r2SCAN+rVV10 gives MnAs(10-11) [P6_3/mmc]/Cu2GeTe3(101) [Imm2] a W_sep of 1.37 J m-2, a minimum atom–atom distance between film and substrate of 2.33 Å and a work function difference (MnAs minus Cu2GeTe3) of -1.09 eV. r2SCAN+rVV10 predicts that Fm-3m Au(100) on P63/mmc CuAlO2(10-10) (remark: this method failed a lab check: work of separation) has a W_sep of 0.869 J m-2. r2SCAN+rVV10 gives Hf3Si2(110) [P4/mbm]/Cu(110) [Fm-3m], fit 2 a W_sep of 4.10 J m-2, a minimum atom–atom distance between film and substrate of 2.33 Å and a work function difference (Hf3Si2 minus Cu) of -0.126 eV. r2SCAN+rVV10 gives ZnO(11-20) [P6_3mc]/AlP(110) [F-43m] a W_sep of 1.56 J m-2, a minimum atom–atom distance between film and substrate of 1.76 Å and an interface dipole potential of -0.58 eV. r2SCAN+rVV10 gives Cu3Au(111) on Ti-ended PbTiO3(100) (tetragonal perovskite structure) (remark: this method failed a lab check: a work of adhesion's change between two substrates) a W_sep of 1.08 J m-2, a work of adhesion (capped at twice the metal surface energy) of 1.08 J m-2 and a Young's contact angle of 110 °. r2SCAN+rVV10 predicts that Pm-3n V3Si(100) on Pm-3n V3Ge(100) has a W_sep of 5.76 J m-2, a minimum atom–atom distance between film and substrate of 2.31 Å and a work function difference (V3Si minus V3Ge) of 0.698 eV. r2SCAN+rVV10 predicts that MoSi2(001) [I4/mmm]/ZrSe3(001) [P2_1/m] (remark: this method failed a lab check: work of separation) has a W_sep of 0.81 J m-2. r2SCAN+rVV10 predicts that Na3Sb(0001) [P6_3/mmc]/MoO3(100) [Pnma] has a W_sep of 0.997 J m-2, a minimum atom–atom distance between film and substrate of 2.30 Å and an interface dipole potential of -3.63 eV.